{"compound": "rhombohedral Ba6Lu2O18W3", "space_group": "R-3m, no. 166", "method": "r²SCAN shifted to the HSE06 gap", "refractive index at 589 nm (across c)": 2.16, "refractive index at 589 nm (along c)": 2.12}
{"compound": "tetragonal BFe2Ga2Y", "space_group": "P4/mmm, no. 123", "method": "DFT (r2SCAN)", "colour CIELAB (L*)": 72, "colour CIELAB (a*)": -1, "colour CIELAB (b*)": 1, "colour CIELAB (C*)": 2}